According to r²SCAN, Pu3GeC [P63/mmc] has a reflectance (450 nm) of 44 %, a reflectance (550 nm) of 48 %, a reflectance (633 nm) of 48 % and a reflectance (650 nm) of 49 %.
According to r²SCAN, Pd7Ge2Bi [I4/mmm, No. 139] has a reflectance (450 nm) of 52 %, a reflectance (550 nm) of 59 %, a reflectance (633 nm) of 60 % and a reflectance (650 nm) of 60 %.
At the r²SCAN level, Ca2N2F [C2/c, No. 15] shows a reflectance (450 nm) of 8 %, a reflectance (550 nm) of 15 %, a reflectance (633 nm) of 36 % and a reflectance (650 nm) of 36 %.
According to r²SCAN, HfTiNi4Al2 [P-6m2, No. 187] has a reflectance (450 nm) of 51 %, a reflectance (550 nm) of 53 %, a reflectance (633 nm) of 49 % and a reflectance (650 nm) of 48 %.
At the r²SCAN level, Zr5Ni [P4/mmm] shows a reflectance (450 nm) of 53 %, a reflectance (550 nm) of 58 %, a reflectance (633 nm) of 60 % and a reflectance (650 nm) of 61 %.
At the r²SCAN level, Sc4Ag2InGa [R-3m, No. 166] shows a reflectance (450 nm) of 43 %, a reflectance (550 nm) of 45 %, a reflectance (633 nm) of 48 % and a reflectance (650 nm) of 48 %.
According to r²SCAN, SrCa3Mg8 [R3m, No. 160] has a reflectance (450 nm) of 54 %, a reflectance (550 nm) of 81 %, a reflectance (633 nm) of 85 % and a reflectance (650 nm) of 85 %.
At the r²SCAN level, Pd3In [Pmmn, No. 59] shows a reflectance (450 nm) of 54 %, a reflectance (550 nm) of 59 %, a reflectance (633 nm) of 62 % and a reflectance (650 nm) of 63 %.
At the r²SCAN level, Hf3IrCu2Al3 [P-62m] shows a reflectance (450 nm) of 45 %, a reflectance (550 nm) of 51 %, a reflectance (633 nm) of 49 % and a reflectance (650 nm) of 49 %.
According to r²SCAN, PtSn4 [Ccce, No. 68] has a reflectance (450 nm) of 68 %, a reflectance (550 nm) of 66 %, a reflectance (633 nm) of 66 % and a reflectance (650 nm) of 66 %.
At the r²SCAN level, Sr2Pd2Pt2P3 [I-4m2, No. 119] shows a reflectance (450 nm) of 41 %, a reflectance (550 nm) of 43 %, a reflectance (633 nm) of 47 % and a reflectance (650 nm) of 47 %.
According to r²SCAN, Sr2MgZn4Ge3 [P-4m2, No. 115] has a reflectance (450 nm) of 51 %, a reflectance (550 nm) of 51 %, a reflectance (633 nm) of 52 % and a reflectance (650 nm) of 52 %.